compound	symmetry	method	result
orthorhombic Cu<sub>2</sub>GeSe<sub>3</sub>	Imm2, no. 44	WC	unit cell volume (12 atoms) 260.6 Å³; volume per atom 21.72 Å³
Hf<sub>2</sub>SnSiO<sub>8</sub>	Cmm2, no. 35	r²SCAN	unit cell volume (24 atoms) 267.6 Å³; volume per atom 11.15 Å³
PbSiCS	R3m, no. 160	PET-MAD-S 1.6+D3(BJ) (machine-learned potential)	conventional cell volume (hexagonal axes) 260.7 Å³; number of formula units Z 3
BaAlGaSiSe<sub>6</sub>	P1, no. 1	LDA	unit cell volume 248.8 Å³; number of atoms in the cell 10